Computed values

compound	symmetry	method	c<sub>V</sub>(298 K) [J/g·K]
monoclinic MnZrS<sub>3</sub>	P2<sub>1</sub>/m, #11	r2SCAN	0.467
tetragonal BaMoO<sub>4</sub>	I4<sub>1</sub>/amd, #141	r2SCAN	0.390
AgHf2(PO4)3	R-3c	r2SCAN	0.402
LaScF6	Fm-3m	r2SCAN	0.586
tetragonal Cu<sub>2</sub>InGaS<sub>4</sub>	I-42m, #121	r2SCAN	0.411
cubic Ca<sub>3</sub>LaP<sub>3</sub>	P2<sub>1</sub>3, #198	r2SCAN	0.462
wurtzite-stannite Cu2CdGeS4	Pmn21	r2SCAN	0.412
monoclinic AgPtO<sub>2</sub>	P2/m, #10	r2SCAN	0.234
tetragonal Ag<sub>2</sub>BeSiSe<sub>4</sub>	I-4, #82	r2SCAN	0.317
monoclinic Bi<sub>2</sub>O(PO<sub>4</sub>)	C2/c, #15	r2SCAN	0.278
Gd7YO12	I212121	r2SCAN	0.300
orthorhombic V<sub>3</sub>O<sub>5</sub>F	Pmn2<sub>1</sub>, #31	r2SCAN+U	0.671